Computed values

Within r2SCAN meta-GGA, NH4Y(SO4)2·H2O (space group P2_1/c, no. 14) is found to have a volume of the unit cell (Z = 4) of 763.8 Å³. Within PET-OMat-S (machine-learned potential), Li2Eu (space group Fd-3m, no. 227) is found to have a volume of the unit cell of 681.1 Å³, a number of atoms in the cell of 24 and a volume per atom of 28.38 Å³. Within rev-vdW-DF2, BP (space group P-6m2) is found to have a volume of the unit cell (Z = 2) of 64.28 Å³ and a volume per atom of 16.07 Å³. TaSn (space group I4/mmm, no. 139) was studied in r2SCAN meta-GGA, where its volume of the unit cell (Z = 4) equals 179.3 Å³. tetradymite-type Sb2SeTe2 (space group R-3m) was studied in PET-OMAD-S+D3(BJ) (machine-learned potential), where its volume of the unit cell (hexagonal axes) equals 420.1 Å³, its number of formula units Z equals 3 and its volume per atom equals 28.01 Å³. CdZnS2 (space group P-3m1) was studied in PW91, where its volume of the unit cell equals 75.92 Å³, its number of formula units Z equals 1 and its volume per atom equals 18.98 Å³. Within DFT (PBEsol), Cu3Al2 (space group C2/m, no. 12) is found to have a volume of the unit cell of 127.1 Å³ and a number of atoms in the cell of 10. Within r2SCAN meta-GGA, InAl3P3As (space group Pmm2, no. 25) is found to have a volume of the unit cell of 178.6 Å³ and a number of formula units Z of 1.